{"compound": "Ca2Hf3O8", "space_group": "C2/m", "method": "DFT-HSE06", "calculated band gap [eV]": 5.82}
{"compound": "PtSTe on WSSe", "method": "HSE06 with r2SCAN's spin-orbit shift", "calculated band gap Eg of WSSe [eV]": 1.90, "calculated band gap Eg of PtSTe [eV]": 1.23}